Simulation summary

| formula | space group | theory | result |
|---|---|---|---|
| AuV$_2$Se$_4$ | Cm, No. 8 | r2SCAN+rVV10 | sliding barrier ΔE$_{slide}$ 2.21 meV/Å²; sliding barrier ΔE$_{slide}$ (larger value if there are two inequivalent gaps) 2.21 meV/Å² |
| Cs$_2$Au | R$\bar{3}$m, No. 166 | r2SCAN+rVV10 | sliding barrier ΔE$_{slide}$ 0.32 meV/Å²; sliding barrier ΔE$_{slide}$ (larger value if there are two inequivalent gaps) 0.32 meV/Å² |
| La$_2$CoSi | R3m, No. 160 | r2SCAN+rVV10 | sliding barrier ΔE$_{slide}$ 2.31 meV/Å²; sliding barrier ΔE$_{slide}$ (larger value if there are two inequivalent gaps) 2.31 meV/Å² |
| ScSe$_3$ | Cmcm, No. 63 | optB86b-vdW | sliding barrier ΔE$_{slide}$ 2.71 meV/Å²; sliding barrier ΔE$_{slide}$ (larger value if there are two inequivalent gaps) 2.71 meV/Å² |
| SnSe3 | P21/m | rev-vdW-DF2 | sliding barrier ΔE$_{slide}$ 28.46 meV/Å²; sliding barrier ΔE$_{slide}$ (larger value if there are two inequivalent gaps) 28.46 meV/Å² |
| GaAlS$_3$ | P3c1, No. 158 | r2SCAN+rVV10 | sliding barrier ΔE$_{slide}$ 0.34 meV/Å² |
| BaBi$_2$Ru$_8$O$_{24}$ | R$\bar{3}$, No. 148 | r2SCAN+rVV10 | sliding barrier ΔE$_{slide}$ 2.17 meV/Å² |
| tantalum triselenide (TaSe$_3$) | P2$_1$/m, No. 11 | r2SCAN+D4 | sliding barrier ΔE$_{slide}$ 4.33 meV/Å²; sliding barrier ΔE$_{slide}$ (larger value if there are two inequivalent gaps) 4.33 meV/Å² |
| ordered VTe$_{0.5}$Se$_{1.5}$ | Pm, No. 6 | r2SCAN+rVV10 | sliding barrier ΔE$_{slide}$ 3.34 meV/Å²; sliding barrier ΔE$_{slide}$ (larger value if there are two inequivalent gaps) 3.34 meV/Å² |
| HfV$_3$OF$_{17}$ | Pc, No. 7 | r2SCAN+U+rVV10 | sliding barrier ΔE$_{slide}$ 1.66 meV/Å² |
| H$_6$SiC$_2$P$_2$O$_6$ | P6$_3$, No. 173 | r2SCAN+rVV10 | sliding barrier ΔE$_{slide}$ 0.20 meV/Å²; sliding barrier ΔE$_{slide}$ (larger value if there are two inequivalent gaps) 0.20 meV/Å² |
| magnesium tellurite (MgTeO$_3$) | P6$_3$22, No. 182 | r2SCAN+rVV10 | sliding barrier ΔE$_{slide}$ 3.58 meV/Å²; sliding barrier ΔE$_{slide}$ (larger value if there are two inequivalent gaps) 3.58 meV/Å² |
| Ga$_2$Se$_5$ | C2/m, No. 12 | r2SCAN+rVV10 | sliding barrier ΔE$_{slide}$ 1.47 meV/Å²; sliding barrier ΔE$_{slide}$ (larger value if there are two inequivalent gaps) 1.47 meV/Å² |
| Ge3Te4 | R-3m | r2SCAN+rVV10 | sliding barrier ΔE$_{slide}$ 1.68 meV/Å²; sliding barrier ΔE$_{slide}$ (larger value if there are two inequivalent gaps) 1.68 meV/Å² |
| bismuth arsenide (BiAs) | R3, No. 146 | r2SCAN+rVV10 | sliding barrier ΔE$_{slide}$ 1.42 meV/Å²; sliding barrier ΔE$_{slide}$ (larger value if there are two inequivalent gaps) 13.72 meV/Å² |
| AgAlP$_2$S$_6$ | C2, No. 5 | r2SCAN+rVV10 | sliding barrier ΔE$_{slide}$ 1.25 meV/Å² |